HSE06 run on RaThBr6 (P42/mcm) finished: theoretical bandgap = 4.9 eV
HSE06 run on LuSF (P4/nmm) finished: theoretical bandgap = 2.4 eV
PBE run on LiVCl3 (lithium vanadium chloride) (P-3m1) finished: theoretical bandgap = 0.7 eV
GW (G0W0 from PBE) run on SiGe (P3m1) finished: theoretical bandgap = 0.9 eV [lab value: Si0.5Ge0.5 (alloy, amorphous): optical gap 1.45 eV (film, hydrogenated a-Si,Ge:H, about 50 at.% Ge, glow discharge, Tauc plot)]
r²SCAN run on ScTi3N4 (Pm-3m) finished: theoretical bandgap = 0.0 eV
r2SCAN+U run on Cs2CrMoCl6 (cesium chromium molybdenum chloride) (P-1) finished: theoretical bandgap = 1.8 eV
LDA run on Ru4Al3Si (ruthenium aluminum silicide) (Im-3m) finished: theoretical bandgap = 0.0 eV
HSE06 run on Rb2Ti2O5 (rubidium titanium oxide) (C2/m) finished: theoretical bandgap = 5.1 eV
PBEsol run on HfZr2N3 (hafnium zirconium nitride) (P-3m1) finished: theoretical bandgap = 0.0 eV
HSE06 run on Pr2OSe2 (P21/c) (remark: 4f levels left out) finished: theoretical bandgap = 2.9 eV
an optimally tuned hybrid run on (NH4)2B4O7·H2O (C2) finished: theoretical bandgap = 7.6 eV
rev-vdW-DF2 run on Al2AsSb (P3m1), (11-20) slab, film 8.4 angstroms in thickness finished: theoretical bandgap = 1.3 eV